DFT results

With r2SCAN, we obtain for CaNiCuAl (R3m, #160) an electrons per atom (filled shells, Ni 3d) of 9.0, a band centre from the Fermi level (filled shells, Ni 3d) of -1.67 eV, an electrons per atom (filled shells, Cu 3d) of 9.8, a band centre from the Fermi level (filled shells, Cu 3d) of -3.39 eV, an electrons per atom (filled shells, Al 3p) of 2.9 and a band centre from the Fermi level (filled shells, Al 3p) of -2.66 eV.
With r2SCAN, we obtain for CsRbAt2O6 (Pm) an electrons per atom (filled shells, Cs 5p) of 6.0, a band centre from the valence band top (filled shells, Cs 5p) of -6.44 eV, an electrons per atom (filled shells, Rb 4p) of 6.0, a band centre from the valence band top (filled shells, Rb 4p) of -9.15 eV, an electrons per atom (filled shells, At 6p) of 2.0 and a band centre from the valence band top (filled shells, At 6p) of -4.92 eV.
With r2SCAN, we obtain for Ti6FeZn5 (Immm, #71) an electrons per atom (filled shells, Ti 3d) of 3.1, a band centre from the Fermi level (filled shells, Ti 3d) of -1.70 eV, an electrons per atom (filled shells, Fe 3d) of 6.8, a band centre from the Fermi level (filled shells, Fe 3d) of -2.30 eV, an electrons per atom (filled shells, Zn 3d) of 9.9 and a band centre from the Fermi level (filled shells, Zn 3d) of -7.46 eV.
Calculations on PbZrS3 (Pnma, #62) with r2SCAN yield an electrons per atom (filled shells, Pb 6s) of 1.9, a band centre from the valence band top (filled shells, Pb 6s) of -6.65 eV, an electrons per atom (filled shells, Pb 6p) of 1.5, an electrons per atom (filled shells, Zr 4d) of 2.5, an electrons per atom (filled shells, S 3p) of 4.7 and a band centre from the valence band top (filled shells, S 3p) of -2.13 eV.
With r2SCAN, we obtain for Yb2WO6 (P2/c, #13) an electrons per atom (filled shells, Yb 5d) of 1.1, a band centre from the valence band top (filled shells, Yb 5d) of -3.59 eV, an electrons per atom (filled shells, Yb 4f) of 13, a band centre from the valence band top (filled shells, Yb 4f) of -1.44 eV, an electrons per atom (filled shells, W 5d) of 3.0 and a band centre from the valence band top (filled shells, W 5d) of -4.91 eV.
Calculations on silver sodium nitrite (Fdd2, #43) with r2SCAN yield an electrons per atom (filled shells, Ag 4d) of 9.9, a band centre from the valence band top (filled shells, Ag 4d) of -1.93 eV, an electrons per atom (filled shells, N 2p) of 2.6, a band centre from the valence band top (filled shells, N 2p) of -6.71 eV, an electrons per atom (filled shells, O 2p) of 4.5 and a band centre from the valence band top (filled shells, O 2p) of -4.34 eV.
With r2SCAN, we obtain for Zn3Ta2O8 (C2/c) an electrons per atom (filled shells, Zn 3d) of 9.9, a band centre from the valence band top (filled shells, Zn 3d) of -4.08 eV, an electrons per atom (filled shells, Ta 5d) of 2.3, a band centre from the valence band top (filled shells, Ta 5d) of -3.59 eV, an electrons per atom (filled shells, O 2p) of 5.1 and a band centre from the valence band top (filled shells, O 2p) of -2.40 eV.
With r2SCAN+U, we obtain for Cs2NaPuCl6 (Fm-3m) an electrons per atom (filled shells, Cs 5p) of 6.0, a band centre from the valence band top (filled shells, Cs 5p) of -7.77 eV, an electrons per atom (filled shells, Pu 6d) of 1.9, an electrons per atom (filled shells, Pu 5f) of 5.3, a band centre from the valence band top (filled shells, Pu 5f) of -0.54 eV and an electrons per atom (filled shells, Cl 3p) of 5.6.
With r2SCAN, we obtain for PbCuScS3 (Cmcm, #63) an electrons per atom (filled shells, Pb 6s) of 2.0, a band centre from the valence band top (filled shells, Pb 6s) of -7.59 eV, an electrons per atom (filled shells, Pb 6p) of 1.4, an electrons per atom (filled shells, Cu 3d) of 9.7, a band centre from the valence band top (filled shells, Cu 3d) of -2.15 eV and an electrons per atom (filled shells, Sc 3d) of 1.7.
With r2SCAN, we obtain for KAu4Sn6 (Fddd, #70) an electrons per atom (filled shells, Sn 5p) of 2.6 and a band centre from the Fermi level (filled shells, Sn 5p) of -3.31 eV.
With r2SCAN, we obtain for Hf6NS (R-3, #148) an electrons per atom (filled shells, Hf 5d) of 2.9, a band centre from the Fermi level (filled shells, Hf 5d) of -1.96 eV, an electrons per atom (filled shells, N 2p) of 4.1, a band centre from the Fermi level (filled shells, N 2p) of -5.43 eV, an electrons per atom (filled shells, S 3p) of 4.3 and a band centre from the Fermi level (filled shells, S 3p) of -6.32 eV.
Calculations on CuFeF6 (R-3, #148) with r2SCAN+U yield an electrons per atom (filled shells, Cu 3d) of 8.7, a band centre from the valence band top (filled shells, Cu 3d) of -4.72 eV, an electrons per atom (filled shells, Fe 3d) of 5.5, a band centre from the valence band top (filled shells, Fe 3d) of -4.98 eV, an electrons per atom (filled shells, F 2p) of 5.6 and a band centre from the valence band top (filled shells, F 2p) of -2.09 eV.